Simulation summary

LaYS3 (Cmcm) / r²SCAN / volume of the conventional unit cell 491.2 Å³ / number of formula units Z 4
CuLiO (I4/mmm, #139) / GGA-PBEsol / volume of the conventional unit cell (Z = 8) 266.6 Å³
mercurous iodide (HgI) (Fm$\bar{3}$m, #225) / r2SCAN+D3(BJ) / volume of the conventional unit cell 265.3 Å³ / number of atoms in the cell 8
AlB$_{5}$As$_{6}$ (Amm2, #38) / PBE+D3(BJ) / volume of the conventional unit cell (Z = 2) 445.3 Å³
Al$_{4}$PdIr$_{2}$La (R$\bar{3}$m, #166) / r²SCAN / volume of the conventional unit cell (hexagonal axes, 24 atoms) 423.8 Å³
Co$_{5}$Cu (P$\bar{6}$2m, #189) / HSE / volume of the conventional unit cell (Z = 1) 69.38 Å³
PbNaP (P6$_{3}$mc, #186) / r²SCAN / volume of the conventional unit cell 163.1 Å³ / number of atoms in the cell 6
ZrScB$_{2}$C (R3m, #160) / r²SCAN / volume of the conventional unit cell (hexagonal axes) 170.4 Å³ / number of formula units Z 3